Computed values

tetragonal Pt5FeV2 (space group P-4m2) by PBEsol+DMFT => electronic specific heat coefficient 60.552 mJ/(mol K²)
cubic Rh2MgSi (space group Fm-3m) by PBEsol+DMFT => electronic specific heat coefficient 2.548 mJ/(mol K²)